| crystal | space group | theory | result |
|---|---|---|---|
| Cu2Sc | I4/mmm | r2SCAN meta-GGA | unit cell volume (Z = 2) 89.58 Å³ |
| Ti2Ag | I4/mmm | DFT (PBEsol) | unit cell volume 99.60 Å³; number of atoms in the cell 6 |
| Ni2B | I4/mcm | PET-OMat (a learned potential that was trained on PBE), at its own relaxed structure and not DFT's | unit cell volume (12 atoms) 104.9 Å³ |
| Co2Pt | Cmcm | DFT (PBEsol) | unit cell volume (Z = 4) 145.0 Å³ |
| AlPtTi2 | P3m1 | PBE+rVV10L | unit cell volume 64.43 Å³; number of atoms in the cell 4; volume per atom 16.11 Å³ |
| Mo2WTa2 | C2/m | EAM (force field) | unit cell volume (Z = 2) 165.1 Å³ |
| K2RbCs3Sb2 | P3m1 | HSE06 hybrid DFT | unit cell volume 403.3 Å³; number of formula units Z 1; volume per atom 50.41 Å³ |
| Bi2Ni2CeLa | P-4m2 | DFT (PBEsol) | unit cell volume 141.5 Å³; number of atoms in the cell 6 |
| MoV4C4 | I4/m | r2SCAN meta-GGA | unit cell volume 180.1 Å³; number of formula units Z 2 |
| SnAuCu2 | F-43m | r2SCAN meta-GGA | unit cell volume (16 atoms) 255.9 Å³ |
| Cu2AgPt | Cmmm | DFT (PBEsol) | unit cell volume 108.2 Å³; number of atoms in the cell 8; volume per atom 13.53 Å³ |
| Y3Ni | Pnma | r2SCAN meta-GGA | unit cell volume 426.6 Å³; number of atoms in the cell 16 |
| Sn7TiMg8As16 | I-4 | HSEsol | unit cell volume (64 atoms) 1711 Å³ |
| NbHf2N2 | R-3m | DFT (PBEsol) | unit cell volume (hexagonal axes, 15 atoms) 198.5 Å³; volume per atom 13.23 Å³ |
| Sn4Ag2HfCa | P4/mmm | rev-vdW-DF2 | unit cell volume (8 atoms) 188.7 Å³ |
| 3R-InSe | - | PBE+D3(BJ) | unit cell volume (hexagonal axes, 12 atoms) 351.5 Å³; volume per atom 29.29 Å³ |
| Au2Pd2Sr2Si3Ge | C2 | r2SCAN meta-GGA | unit cell volume 389.6 Å³; number of formula units Z 2 |
| Ag2AuPd5 | P2/m | OFR2 | unit cell volume (Z = 1) 123.2 Å³; volume per atom 15.40 Å³ |
| InAlPAs | Pmm2 | MACE-MPA-0 (machine-learned potential) | unit cell volume 198.8 Å³; number of atoms in the cell 8 |
| MoZnN2 | P63/mmc | PET-MAD-S 1.6+D3(BJ) (machine-learned potential) | unit cell volume (8 atoms) 76.98 Å³ |
| NbNi6Al | Fm-3m | r2SCAN meta-GGA | unit cell volume (Z = 4) 368.0 Å³ |
| NiRh | I41/amd | DFT (PBEsol) | unit cell volume (8 atoms) 95.94 Å³ |
| BiSeCl | Pmmn | r2SCAN+rVV10+SOC | unit cell volume (6 atoms) 178.7 Å³; volume per atom 29.78 Å³ |
| ThNbO4F | C2/c | r2SCAN meta-GGA | unit cell volume (28 atoms) 438.2 Å³ |